Simulation summary

Ba8In8O19 (space group Cm), electrons by HSE06 + spin-orbit coupling => Seebeck coefficient (1e+18 cm⁻³ doping, 600 K) -504 uV/K, Seebeck coefficient (1e+19 cm⁻³ doping, 600 K) -308 uV/K, Seebeck coefficient (1e+20 cm⁻³ doping, 600 K) -132 uV/K, Seebeck coefficient (1e+21 cm⁻³ doping, 600 K) -19 uV/K
monoclinic yttrium oxytungstate, CB electrons by HSE06 + spin-orbit coupling (remark: The electrons are so heavy that they may hop rather than move in bands, which the calculation assumes) => Seebeck coefficient (1e+18 cm⁻³ doping, 600 K) -804 uV/K, Seebeck coefficient (1e+19 cm⁻³ doping, 600 K) -606 uV/K, Seebeck coefficient (1e+20 cm⁻³ doping, 600 K) -408 uV/K, Seebeck coefficient (1e+21 cm⁻³ doping, 600 K) -207 uV/K
SrNd2Al2O7 (space group I4/mmm) by r²SCAN => m*_DOS (electrons) 0.60 m_0, effective conduction band density of states (300 K) 1.2e+19 cm⁻³, energy separation between the two lowest conduction bands 1.63 eV, effective hole mass 1.4 m_0, valence-band density-of-states effective mass 3.2 m_0, N_V (300 K) 1.4e+20 cm⁻³
TlMgPuBr6 (space group P-31c) by r²SCAN+U => volume 36.0 Å^3/atom
Rb3AsO3S (space group P21/m) by r²SCAN shifted to the HSE06 gap => refractive index at 589 nm for light polarized along b 1.71, principal refractive index at 589 nm (axis inclined 48° to c) 1.71, refractive index n at 37° from [100] (λ = 589 nm) 1.81
CuCd3InS5 (space group P1), (01-1) face by r²SCAN => surface formation energy 0.37 J m-2
Na2MnGeO4 (space group Pc) by r²SCAN+U => principal EFG component V_zz at the Mn site 1.01 ×10²¹ V/m², η_Q(Mn) 0.98, Mn quadrupolar coupling constant C_Q (absolute value) 8.03 MHz, highest nuclear quadrupole resonance frequency of manganese 2.13 MHz, principal EFG component V_zz at the Ge site 0.33 ×10²¹ V/m², η_Q(Ge) 0.82
La5Rh3Ga2 (space group I213) by r²SCAN => closest Rh–Ga contact distance 2.68 angstrom, closest La–Rh contact distance 2.83 angstrom
amorphous Ge41As20Te39 by r²SCAN+rVV10 (remark: a learned potential made the glass; its conductivities tend to be high) => minimum thermal conductivity at 300 K (Cahill-Pohl model) 0.33 W/m·K, high-T Cahill-Watson-Pohl minimum thermal conductivity 0.33 W/m·K, longitudinal sound velocity 2.71 km/s, shear wave velocity 1.50 km/s
MgPtIn2 (space group Cmcm) by r²SCAN => principal EFG component V_zz at the Mg site -2.25 ×10²¹ V/m², η_Q(Mg) 0.99, Mg quadrupolar coupling constant C_Q (absolute value) 10.8 MHz, highest nuclear quadrupole resonance frequency of magnesium 2.87 MHz, principal EFG component V_zz at the In site 4.88 ×10²¹ V/m², η_Q(In) 0.92
Mn2Ga2Si (space group P-3m1), no spin by GGA-PBEsol => density of states N(E) averaged over approximately E_F ± 0.4 eV 1.245 states/eV per atom, E − E_FM (FM-initialized reference) 169.0 meV per Mn atom
TiZrVSe6 (space group R3) by rVV10 => formation energy -0.98 eV per atom
AcAmB12 (space group P4/mmm) by r²SCAN => calculated E_gap 0.00 eV
RuO2F2 (space group P41212) by r²SCAN => 4d orbital population per Ru atom (occupied states) 5.4, occupied Ru 4d band centre relative to E_F -5.13 eV, 2p orbital population per O atom (occupied states) 4.6, occupied O 2p band centre relative to E_F -4.08 eV, 2p orbital population per F atom (occupied states) 5.4, occupied F 2p band centre relative to E_F -3.06 eV
Sc3MnZn2 (space group P4/mmm) by r²SCAN => net spin moment 0.00 μB per atom
CaReO4 (space group P21/c) by r²SCAN => net spin moment 0.00 μB per atom
MgAl10O16 (space group R3m) by r²SCAN => upper limit of the energy barrier to polarisation reversal 256 meV per atom, upper bound to the double-well depth of the polar distortion 161 meV per atom, ideal polarisation reversal field (upper limit) 2547 MV/cm, energy of the nonpolar reference structure relative to the polar phase 161 meV per atom
LiYS2 (space group I-42d) by r²SCAN => formation energy -1.91 eV per atom
In0.6875Al0.3125As0.625P0.375/In0.6875Al0.25Ga0.0625As interface, pseudomorphic on InP(001) by HSE06 + spin-orbit coupling => conduction-band offset (second layer minus the first layer) -0.247 eV, valence-band offset (first layer minus the second layer) -0.199 eV, calculated bandgap of the first layer 1.358 eV, calculated bandgap of the second layer 0.911 eV
RbKCdO2 (space group I4mm) by MACE-MPA-0 (machine-learned potential) => K_0 24 GPa
Fe(SO4)F (space group C2/c) by r²SCAN+U => closest S–O contact distance 1.47 angstrom, closest Fe–F contact distance 1.94 angstrom
SrP2TeO8 (space group P21/c) by r²SCAN => principal EFG component V_zz at the Sr site -4.24 ×10²¹ V/m², η_Q(Sr) 0.96, Sr quadrupolar coupling constant C_Q (absolute value) 31.2 MHz, highest nuclear quadrupole resonance frequency of strontium 4.80 MHz, principal EFG component V_zz at the Te site -38.1 ×10²¹ V/m², η_Q(Te) 0.35
Rb2Tl2PtO6 (space group C2/m) by r²SCAN => VB1–VB2 splitting 0.02 eV
palladium cobaltate delafossite by r²SCAN => maximum phonon energy 90 meV